Simulation summary

| Crystal | Space group | Theory | Result |
|---|---|---|---|
| Rb2TiI4Cl2 | C2/m | r2SCAN+rVV10 | electron density of states mass 5.5 m_e; effective density of conduction states at 300 K 3.2e+20 per cm³; distance to the next conduction band 0.15 eV; hole mass 1.4 m_e; hole density of states mass 3.2 m_e; effective density of valence states at 300 K 1.4e+20 per cm³ |
| orthorhombic LiMnF<sub>4</sub>·H<sub>2</sub>O | Pnma | r2SCAN+U | electron density of states mass 8.4 m_e; effective density of conduction states at 300 K 6.1e+20 per cm³; distance to the next conduction band of its spin 0.00 eV; distance to the conduction bottom of the other spin 1.89 eV; hole mass 4.1 m_e; hole density of states mass 2.9 m_e |
| orthorhombic NaV<sub>2</sub>O<sub>4</sub> | Pmmn | r2SCAN+U | electron density of states mass 2.3 m_e; effective density of conduction states at 300 K 8.8e+19 per cm³; distance to the next conduction band of its spin 0.00 eV; distance to the conduction bottom of the other spin 0.81 eV; hole mass 1.7 m_e; hole density of states mass 1.4 m_e |
| Ba2MgMo4O10(SeO3)4 | P1 | r2SCAN+U | electron density of states mass 9.6 m_e; effective density of conduction states at 300 K 7.5e+20 per cm³; distance to the next conduction band of its spin 0.05 eV; distance to the conduction bottom of the other spin 0.04 eV; hole density of states mass 11 m_e; effective density of valence states at 300 K 9.7e+20 per cm³ |
| orthorhombic BaAc<sub>2</sub>NpN<sub>5</sub> | Immm | r2SCAN | electron density of states mass 7.0 m_e; effective density of conduction states at 300 K 4.7e+20 per cm³; distance to the next conduction band 0.41 eV; hole mass 0.74 m_e; hole density of states mass 0.90 m_e; effective density of valence states at 300 K 2.1e+19 per cm³ |
| triclinic InPSe2S2 | P1 | r2SCAN+rVV10 | electron density of states mass 1.1 m_e; effective density of conduction states at 300 K 3e+19 per cm³; distance to the next conduction band 0.56 eV; hole mass 0.91 m_e; hole density of states mass 1.3 m_e; effective density of valence states at 300 K 3.9e+19 per cm³ |
| monoclinic C<sub>6</sub>H<sub>4</sub>PbS<sub>2</sub> | P2<sub>1</sub>/c | r2SCAN+rVV10 | electron density of states mass 1.0 m_e; effective density of conduction states at 300 K 2.6e+19 per cm³; distance to the next conduction band 0.00 eV; hole mass 1.2 m_e; hole density of states mass 3.6 m_e; effective density of valence states at 300 K 1.7e+20 per cm³ |
| monoclinic K<sub>2</sub>GaF<sub>5</sub> | C2/m | r2SCAN | electron density of states mass 0.60 m_e; effective density of conduction states at 300 K 1.2e+19 per cm³; distance to the next conduction band 2.82 eV; hole mass 8.4 m_e; hole density of states mass 12 m_e; effective density of valence states at 300 K 1e+21 per cm³ |
| trigonal Ba<sub>3</sub>NiSb<sub>2</sub>O<sub>9</sub> | P-3m1 | r2SCAN+U | electron density of states mass 0.24 m_e; effective density of conduction states at 300 K 3e+18 per cm³; distance to the next conduction band of its spin 2.04 eV; hole mass 2.4 m_e; hole density of states mass 5.6 m_e; effective density of valence states at 300 K 3.3e+20 per cm³ |
| monoclinic LiLaS<sub>2</sub> | P2<sub>1</sub>/c | r2SCAN | electron density of states mass 0.90 m_e; effective density of conduction states at 300 K 2.1e+19 per cm³; distance to the next conduction band 0.33 eV; hole mass 0.79 m_e; hole density of states mass 1.0 m_e; effective density of valence states at 300 K 2.6e+19 per cm³ |
| monoclinic InNbCl<sub>6</sub> | C2/m | r2SCAN+rVV10 | electron density of states mass 8.7 m_e; effective density of conduction states at 300 K 6.4e+20 per cm³; distance to the next conduction band 0.00 eV; hole mass 1.0 m_e; hole density of states mass 2.7 m_e; effective density of valence states at 300 K 1.1e+20 per cm³ |
| monoclinic NiVO<sub>4</sub> | Cm | r2SCAN+U | electron density of states mass 4.4 m_e; effective density of conduction states at 300 K 2.3e+20 per cm³; distance to the next conduction band of its spin 0.30 eV; distance to the conduction bottom of the other spin 1.14 eV; hole mass 2.8 m_e; hole density of states mass 3.5 m_e |
| Rb2HfS3 | Cmcm | r2SCAN+rVV10 | electron density of states mass 1.3 m_e; effective density of conduction states at 300 K 3.8e+19 per cm³; distance to the next conduction band 0.97 eV; hole mass 0.79 m_e; hole density of states mass 1.7 m_e; effective density of valence states at 300 K 5.8e+19 per cm³ |
| trigonal In<sub>2</sub>TiF<sub>6</sub> | P-3m1 | r2SCAN+U | electron density of states mass 29 m_e; effective density of conduction states at 300 K 3.9e+21 per cm³; distance to the next conduction band 0.00 eV; hole mass 3.7 m_e; hole density of states mass 9.3 m_e; effective density of valence states at 300 K 7.2e+20 per cm³ |
| monoclinic LiSr<sub>2</sub>ReN<sub>4</sub> | P2<sub>1</sub>/m | r2SCAN | electron density of states mass 0.95 m_e; effective density of conduction states at 300 K 2.3e+19 per cm³; distance to the next conduction band 0.99 eV; hole mass 2.1 m_e; hole density of states mass 4.7 m_e; effective density of valence states at 300 K 2.5e+20 per cm³ |
| orthorhombic C<sub>15</sub>H<sub>6</sub>CuN<sub>7</sub>S | Pmn2<sub>1</sub> | r2SCAN+rVV10 | electron density of states mass 3.1 m_e; effective density of conduction states at 300 K 1.4e+20 per cm³; distance to the next conduction band 0.00 eV; hole mass 2.0 m_e; hole density of states mass 5.3 m_e; effective density of valence states at 300 K 3.1e+20 per cm³ |
| Fe2Ge3O8 | C2/m | r2SCAN+U | electron density of states mass 0.35 m_e; effective density of conduction states at 300 K 5.2e+18 per cm³; distance to the next conduction band of its spin 1.37 eV; hole mass 14 m_e; hole density of states mass 20 m_e; effective density of valence states at 300 K 2.2e+21 per cm³ |
| monoclinic Ag<sub>2</sub>BiCl<sub>5</sub> | C2/c | r2SCAN+rVV10 | electron density of states mass 2.2 m_e; effective density of conduction states at 300 K 8.4e+19 per cm³; distance to the next conduction band 0.53 eV; hole mass 1.9 m_e; hole density of states mass 1.9 m_e; effective density of valence states at 300 K 6.8e+19 per cm³ |
| monoclinic Ba<sub>2</sub>CoMnAl<sub>2</sub>F<sub>14</sub> | C2/c | r2SCAN+U | electron density of states mass 25 m_e; effective density of conduction states at 300 K 3.2e+21 per cm³; distance to the next conduction band of its spin 0.00 eV; distance to the conduction bottom of the other spin 1.62 eV; hole density of states mass 17 m_e; effective density of valence states at 300 K 1.8e+21 per cm³ |
| CsRbFe2Se4 | C2 | r2SCAN+rVV10 | electron density of states mass 4.6 m_e; effective density of conduction states at 300 K 2.5e+20 per cm³; distance to the next conduction band of its spin 0.02 eV; distance to the conduction bottom of the other spin 0.00 eV; hole mass 1.1 m_e; hole density of states mass 1.2 m_e |
| hexagonal CsTmS<sub>2</sub> | P6<sub>3</sub>/mmc | r2SCAN+rVV10 | electron density of states mass 1.1 m_e; effective density of conduction states at 300 K 2.9e+19 per cm³; distance to the next conduction band 0.42 eV; hole mass 1.2 m_e; hole density of states mass 3.6 m_e; effective density of valence states at 300 K 1.7e+20 per cm³ |
| Ba3AlN3 | P63/m | r2SCAN | electron density of states mass 0.32 m_e; effective density of conduction states at 300 K 4.5e+18 per cm³; distance to the next conduction band 1.45 eV; hole mass 1.7 m_e; hole density of states mass 5.3 m_e; effective density of valence states at 300 K 3.1e+20 per cm³ |
| tetragonal Mg<sub>2</sub>MnF<sub>6</sub> | P4<sub>2</sub>/mnm | r2SCAN+U | electron density of states mass 0.34 m_e; effective density of conduction states at 300 K 4.9e+18 per cm³; distance to the next conduction band of its spin 1.70 eV; distance to the conduction bottom of the other spin 0.49 eV; hole mass 3.8 m_e; hole density of states mass 14 m_e |
| monoclinic C<sub>10</sub>H<sub>9</sub>N | P2<sub>1</sub>/c | r2SCAN+rVV10 | electron density of states mass 2.4 m_e; effective density of conduction states at 300 K 9.2e+19 per cm³; distance to the next conduction band 0.00 eV; hole mass 6.6 m_e; hole density of states mass 7.2 m_e; effective density of valence states at 300 K 4.8e+20 per cm³ |